Calculated properties

Task: estimate the DFT-PBEsol result for SrAgAuAl3 (P63/mmc).
Answer: unit cell volume 235.5 Å³ and number of formula units Z 2

Task: estimate the r2SCAN-L result for A15 Zr3Sn (Pm-3n).
Answer: volume of the conventional unit cell 179.3 Å³ and number of formula units Z 2

Task: estimate the DFT-HSE06 result for Cd6Cu (R-3).
Answer: unit cell volume (hexagonal axes, 21 atoms) 438.4 Å³

Task: estimate the DFT (LDA) result for CdO (Fm-3m).
Answer: unit cell volume 99.27 Å³, number of formula units Z 4 and volume per atom 12.41 Å³

Q: What does DFT-PBE give for PbBi₂SnO₆ (P4/mmm)?
A: The cell volume (Z = 1) is 166.0 Å³.

Q: What does r2SCAN+U give for La2CoSnO6 (P21/c)?
A: The volume of the unit cell (Z = 2) is 262.8 Å³.

Task: estimate the DFT-r2SCAN result for Hf₄CN₂ (P1).
Answer: conventional cell volume 189.7 Å³ and number of formula units Z 2

Task: estimate the DFT-r2SCAN result for Ta₄Ga₂C (Pbam).
Answer: cell volume V 220.1 Å³ and number of atoms in the cell 14

Task: estimate the r2SCAN+rVV10 result for MgScSbO5 (P21/c).
Answer: unit cell volume 365.4 Å³ and number of formula units Z 4

Q: What does DFT-PBEsol give for Pb2BiNbO6 (P4/mmm)?
A: The volume of the conventional unit cell is 149.8 Å³ and the number of atoms in the cell is 10.

Q: What does optPBE-vdW give for RhPtAl2 (P4/mmm)?
A: The cell volume (4 atoms) is 56.91 Å³.

Task: estimate the DFT-r2SCAN result for Ag5(PO4)Se (P4/nmm).
Answer: unit cell volume (22 atoms) 344.3 Å³

Task: estimate the rev-vdW-DF2 result for Sb₅B₂₄O₂N₂₂Br₆F (P1).
Answer: conventional cell volume 867.6 Å³ and number of atoms in the cell 60

Task: estimate the r2SCAN+U result for LiFe4AlO8 (C2/m).
Answer: unit-cell volume (Z = 2) 281.1 Å³

Task: estimate the DFT-r2SCAN result for MnFeB2 (Amm2).
Answer: unit-cell volume (8 atoms) 66.40 Å³

Task: estimate the DFT-r2SCAN result for Mg₂Pd₃Sb₄ (I4/mmm).
Answer: unit cell volume (Z = 4) 810.0 Å³

Q: What does MACE-MPA-0 (machine-learned potential) give for MgCd₂ZnTe₄ (Cm)?
A: The unit cell volume is 551.2 Å³, the number of formula units Z is 2 and the volume per atom is 34.45 Å³.

Q: What does DFT-r2SCAN give for Sr₂Ni (P1̄)?
A: The volume of the conventional unit cell (6 atoms) is 225.7 Å³.

Task: estimate the DFT-r2SCAN result for BaB2HfO6 (R-3).
Answer: volume of the unit cell (hexagonal axes) 390.5 Å³ and number of atoms in the cell 30

Task: estimate the SevenNet-l3i5 (machine-learned potential) result for SrSc₂NbO₆ (R32).
Answer: unit cell volume (hexagonal axes, 30 atoms) 395.8 Å³ and volume per atom 13.19 Å³

Task: estimate the DFT-r2SCAN result for Sr₂HfNbS₆ (P4/mmm).
Answer: volume of the conventional unit cell 234.1 Å³ and number of formula units Z 1

Task: estimate the DFT-PBEsol result for MgY₂O₄ (Cmce).
Answer: conventional cell volume (28 atoms) 338.6 Å³

Task: estimate the DFT-r2SCAN result for Ag₃Au₂In (P3̄m1).
Answer: unit-cell volume (Z = 1) 108.8 Å³

Task: estimate the DFT-HSE06 result for La₂Si₂O₇ (lanthanum disilicate) (Pnma).
Answer: conventional cell volume 645.9 Å³ and number of formula units Z 4